Task: estimate the N12 result for AgTaO$_3$ (space group R$\bar{3}$c).
Answer: volume of the unit cell (hexagonal axes) 356.9 Å³ and number of atoms in the cell 30

Q: What does optB88-vdW give for In2GaAl3Sb5As (space group Cm)?
A: The unit cell volume is 750.5 Å³, the number of atoms in the cell is 24 and the volume per atom is 31.27 Å³.